DFT results

We ran r2SCAN meta-GGA on YMoN₂ (P2/c) and found that its volume of the unit cell (8 atoms) is 96.72 Å³ and its volume per atom is 12.09 Å³.
When PbAlSiH (P3m1) is calculated with optB88-vdW, the volume of the unit cell (4 atoms) is 76.37 Å³ and the volume per atom is 19.09 Å³.
We ran DFT-LDA on Na₂YScSe₄ (P2/m) and found that its volume of the unit cell (8 atoms) is 181.9 Å³.
When AgSbSn2 (P4/mmm) is calculated with r2SCAN+SOC, the volume of the unit cell (4 atoms) is 98.01 Å³ and the volume per atom is 24.50 Å³.
We ran r2SCAN meta-GGA on NaLiTi₃(CN₂)₃N₂ (Cm) and found that its volume of the unit cell is 349.4 Å³ and its number of atoms in the cell is 32.
When orthorhombic PdSi is calculated with DFT (PBEsol), the volume of the unit cell is 116.3 Å³ and the number of formula units Z is 4.
When YSc₃Cu₄ (Im-3m) is calculated with DFT-LDA, the volume of the unit cell (16 atoms) is 264.8 Å³.
We ran r2SCAN+rVV10 on CAl₄Cl₆O (R3m) and found that its volume of the unit cell (hexagonal axes, 36 atoms) is 925.2 Å³.
We ran DFT (PBEsol) on AuAgHg2 (Pmm2) and found that its volume of the unit cell (Z = 1) is 75.13 Å³.
When Zn₄Se₃Te (Pmm2) is calculated with r2SCAN+rVV10, the volume of the unit cell is 189.5 Å³ and the number of formula units Z is 1.
We ran r2SCAN+rVV10 on PtZrSe₂S₂ (P-3m1) and found that its volume of the unit cell (6 atoms) is 134.7 Å³ and its volume per atom is 22.45 Å³.
When Ir₄PtAl₅ (P4/mmm) is calculated with r2SCAN meta-GGA, the volume of the unit cell (Z = 1) is 136.5 Å³ and the volume per atom is 13.65 Å³.
When Y₂WRuB₄ (Pmn2₁) is calculated with r2SCAN meta-GGA, the volume of the unit cell (Z = 2) is 204.5 Å³.
We ran r2SCAN+U on MgNiO₂ (Imma) and found that its volume of the unit cell is 293.8 Å³ and its number of atoms in the cell is 32.
When Ge₂N₂O (Cmc2₁) is calculated with MACE-MPA-0 (machine-learned potential), the volume of the unit cell (20 atoms) is 283.2 Å³.
When Cr₂₃C₆ (Fm-3m) is calculated with SCAN, the volume of the unit cell is 1189 Å³ and the number of atoms in the cell is 116.
We ran rVV10 on Pt₃S₂Se₄ (Cm) and found that its volume of the unit cell is 376.5 Å³, its number of formula units Z is 2 and its volume per atom is 20.92 Å³.
When Y2AuAg (Fm-3m) is calculated with HSE06 hybrid DFT, the volume of the unit cell is 377.4 Å³ and the number of formula units Z is 4.
When Sr₂F₅ (C2/m) is calculated with HSEsol, the volume of the unit cell is 465.9 Å³ and the number of formula units Z is 4.
We ran DFT (PBE) on CuAu-I ordered InGaAs₂ and found that its volume of the unit cell is 106.5 Å³ and its number of formula units Z is 1.
When FeCoPt₂ (I4/mmm) is calculated with r2SCAN meta-GGA, the volume of the unit cell (8 atoms) is 109.3 Å³ and the volume per atom is 13.66 Å³.
When Ni₃CdInS₂ (R-3m) is calculated with r2SCAN meta-GGA, the volume of the unit cell (hexagonal axes, Z = 3) is 338.1 Å³ and the volume per atom is 16.10 Å³.
We ran r2SCAN meta-GGA on Ca3ZnO (Pm-3m) and found that its volume of the unit cell is 110.8 Å³ and its number of formula units Z is 1.
When SiGe (Ama2) is calculated with GFN1-xTB (tight binding), the volume of the unit cell (16 atoms) is 369.6 Å³.